DFT results

amorphous Ge–Sb–Se (31 at.% Ge, 36 at.% Sb and 33 at.% Se)
functional: r2SCAN with HSE06's shift
remark: a learned potential made the glass
real part of the refractive index at 1550 nm: 4.580

amorphous Sb–Te–Se (18 at.% Sb, 76 at.% Te and 6 at.% Se)
functional: r2SCAN with HSE06's shift
remark: a learned potential made the glass
real part of the refractive index at 1550 nm: 5.493

amorphous Ge–As–Te (13 at.% Ge, 24 at.% As and 63 at.% Te)
functional: r2SCAN with HSE06's shift
remark: a learned potential made the glass
real part of the refractive index at 1550 nm: 4.245

amorphous Ge–Sb–Te–Se (12 at.% Ge, 11 at.% Sb, 50 at.% Te and 27 at.% Se)
functional: r2SCAN with HSE06's shift
remark: a learned potential made the glass
real part of the refractive index at 1550 nm: 3.883

amorphous Ge–Si–Sb–Te (22 at.% Ge, 25 at.% Si, 22 at.% Sb and 31 at.% Te)
functional: r2SCAN with HSE06's shift
remark: a learned potential made the glass
real part of the refractive index at 1550 nm: 4.544

amorphous Ge–Se–S (27 at.% Ge, 50 at.% Se and 23 at.% S)
functional: r2SCAN with HSE06's shift
remark: a learned potential made the glass
real part of the refractive index at 1550 nm: 2.284

amorphous Ge47Te19S18Se16
functional: r2SCAN with HSE06's shift
remark: a learned potential made the glass
real part of the refractive index at 1550 nm: 3.755

amorphous Si–Se (5 at.% Si and 95 at.% Se)
functional: r2SCAN with HSE06's shift
remark: a learned potential made the glass
real part of the refractive index at 1550 nm: 2.550

amorphous Ge–Sb–Te (29 at.% Ge, 34 at.% Sb and 37 at.% Te)
functional: r2SCAN with HSE06's shift
remark: a learned potential made the glass
real part of the refractive index at 1550 nm: 5.394